First-principles data

W2MoSe6 (P-6m2, No. 187) | GW (G₀W₀@r²SCAN) | calculated VBM–CBM gap 1.5 eV
MnAl3 (I4/mmm, No. 139) | DFT-r2SCAN | ρ_calc 3.92 g/cc | cohesive energy 3.72 eV per atom | density of states at the Fermi energy 0.397 per eV per atom [measured: MnAl3 (phase not stated): density 3.896 g/cm³ (X-ray)]
Sc3MnC4 (Immm, No. 71) | DFT-r2SCAN | atomic volume 11 Å3/atom
aluminum phosphite (P6_3/m, No. 176), at 600 K | DFT-r2SCAN | lattice contribution to the thermal conductivity 2.8 W m⁻¹ K⁻¹ | phonon thermal conductivity of the isotopically pure crystal 2.8 W m⁻¹ K⁻¹ | lattice thermal conductivity at a grain size of 100 nm 2.4 W m⁻¹ K⁻¹ | lattice contribution to the thermal diffusivity 0.98 mm²/s | isochoric heat capacity per unit volume 2.88 MJ/(m³ K) | specific-heat-weighted anharmonic phonon linewidth in percent of frequency 4.4
CrCo2Ru (P4/mmm, No. 123), 99Ru Mössbauer spectrum | DFT-r2SCAN | Ru Mössbauer shift δ (w.r.t. Ru metal) 0.04 mm/s | electric quadrupole interaction parameter eQV_zz for ruthenium -0.41 mm/s | zz component of the Ru electric-field-gradient tensor in its principal axis system -5.26 ×10²¹ V/m² | (V_xx − V_yy)/V_zz at the Ru site 0.00
La3Ag2Al7 (R-3m) | DFT-r2SCAN | ρ_calc 5.385 g/cc | mean distance to the closest neighbouring atom 2.862 angstrom | cell length a 5.701 angstrom | length of lattice vector c 26.99 angstrom | average distance d_avg from La to the 16 nearest atoms 3.429 angstrom
YPd (Cmcm, No. 63) | DFT-r2SCAN | minimum Pd–Pd interatomic distance 2.90 angstrom | shortest Y–Pd bond length 2.91 angstrom
LaNbB4 (P6/mmm, No. 191) | DFT-r2SCAN | atomic volume 11 Å3/atom
Nb2Co6B (Fm-3m) | DFT-r2SCAN | Bader volume averaged over Nb sites 12.4 Å^3 | Bader volume averaged over Co sites 11.5 Å^3 | Bader volume averaged over B sites 6.8 Å^3
NiW3(PO4)6 (P1, No. 1) | r²SCAN+U and HSE06 | largest longitudinal piezoelectric stress constant 0.30 C/m2 | maximum longitudinal piezoelectric strain constant 4.2 pC/N | largest shear piezoelectric modulus d 6.9 pC/N | magnitude of the hydrostatic piezoelectric coefficient d_h 1.1 pC/N | longitudinal piezoelectric g constant maximised over direction 48.3 mV m/N | (k_t²)_max 0.9 %
Sr2MgPt4Sn3 (P-4m2, No. 115) | DFT-r2SCAN | real part of the relative permittivity at 633 nm -5.5 | imaginary dielectric function ε_2(633 nm) 9.0
R-3m LiPb(11-20) on Fm-3m LiBr(100), fit 2 | r²SCAN+rVV10 (remark: this method failed a lab check: work of separation) | work of separation 0.234 J m⁻²
cubic perovskite BaMoO3 (Pm-3m), +2.4% biaxial strain in the (001) plane | TPSS | density of states within about 0.2 eV of the Fermi energy 0.414 states/eV per atom | avg. in-plane stress (+ = tension) 7.652 GPa
TiAu4Al3 (P4/mmm) | PET-OMat-S (machine-learned potential) | G_H 23.26 GPa | isotropic Young's modulus in the Voigt–Reuss–Hill (VRH) scheme 65.61 GPa | C11 160.6 GPa | C12 90.27 GPa | C13 115.2 GPa | C33 138.7 GPa
Ca2PtSi (P2_1/m, No. 11) | AM05 (remark: doubtful: it includes the strain energy of another functional's geometry) | E_form -0.7 eV per atom
α-zinc orthophosphate | DFT-PBEsol | magnetic moment per atom 0.0 μB/atom